Calculated properties

crystal  symmetry  system  experiment  theory  remark  result
Rb₂K₂ZrPo₄  P4̄2c  -  -  r²SCAN  -  formation energy per atom -1.1 eV atom⁻¹
YSi (001) on cubic TaN (100)  -  -  -  r2SCAN+rVV10  -  W_sep 1.73 J/m2; shortest nearest-neighbor distance across the interface 2.40 Å; work function of YSi minus that of TaN 0.120 eV
MnAs (101̄0) on Nb (110)  -  -  -  r2SCAN+rVV10  -  W_sep 2.96 J/m2; shortest nearest-neighbor distance across the interface 2.50 Å; work function of MnAs minus that of Nb 0.192 eV
ZrAuGaSn  Pmmm  Tl_{Ga} center, on 1 of 8 sublattice sites  -  MACE-MPA-0 (machine-learned potential)  -  substitution energy 0.9 eV
NaU₂O₂Br₆  Immm  -  -  r2SCAN+rVV10  -  zz component of the Na electric-field-gradient tensor in its principal axis system 0.077 ×10²¹ V/m²; ηQ(Na) 0.83; abs(CQ) for Na 0.194 MHz; position of the highest-frequency peak in the sodium NQR spectrum 0.107 MHz; zz component of the O electric-field-gradient tensor in its principal axis system 1.83 ×10²¹ V/m²; ηQ(O) 0.02
Ba₄Cr₂WMoO₁₂  R3̄m  -  -  r2SCAN+U  -  dE_g/dP -12.1 meV/GPa; calculated V(dE_g/dV) 1.96 eV; d(log moment)/d(log volume) 0.33; inverse volume compressibility 162 GPa
Y2RuZnC  P4/mmm  -  -  GGA-PBEsol  -  mean atomic volume 18 Å³ per atom
Ba(AsF₆)F  P1̄  K_{Ba} center, at the chemical potential limit most favorable to the defect  -  r2SCAN with HSE06 band edges  -  energy of defect formation with the Fermi level at the gap centre 0.02 eV
TeO2  P212121  -  TeO2 (α, P41212): optical gap 3.75 eV  G0W0 with the Bethe-Salpeter equation (from r2SCAN)  estimated for the indirect exciton, with the direct one at 4.52 eV  calculated optical bandgap at the G0W0/BSE level 4.39 eV
Sc₅Sn₃P  P6₃/mcm  -  -  r²SCAN  -  zz component of the Sn electric-field-gradient tensor in its principal axis system 13.3 ×10²¹ V/m²; ηQ(Sn) 0.49; zz component of the P electric-field-gradient tensor in its principal axis system 1.28 ×10²¹ V/m²; ηQ(P) 0.00
Y₃NiAl₃Ge₂(101̄0) slab  P6̄2m  slab thickness = 11.9 Å  -  GAM  -  workfunction 3.1 eV
La2Ag4Al5  Immm  -  -  r²SCAN  -  Al 3p orbital occupancy per atom 2.4; occupied Al 3p band center relative to the Fermi level -2.96 eV
ordered Cd₀.₅Hg₀.₅S  C2  under biaxial strain of -1.2% in the (010) plane  -  r²SCAN  -  min. optical phonon freq. at Γ (imag. as negative) 32.65 cm^-1
PrAgAl₂  R3̄m  -  -  r²SCAN  -  bare intraband plasma frequency ħω_p 3.49 eV; unscreened plasma energy (minimum over polarisation directions) 2.87 eV; energy of the lowest plasmon mode 13.21 eV; total solar absorptance of an opaque surface 42 %; luminous transmittance of a 10 nm thick film 19 %; width of the hyperbolic region 0.00 eV
Sr2Ca6Ni  Fm-3m  -  -  r²SCAN  -  bare intraband plasma frequency ħω_p 3.05 eV; energy of the lowest plasmon mode 4.48 eV; width Δ(ħω) of the transparency band above the plasmon 0.00 eV; localized surface plasmon resonance quality factor −ε1/ε2 at 633 nm 1.2; total solar absorptance of an opaque surface 32 %; luminous transmittance of a 10 nm thick film 54 %
B6TeO12  R-3  (11-23) surface  -  r²SCAN  -  surface energy 0.8 J/m2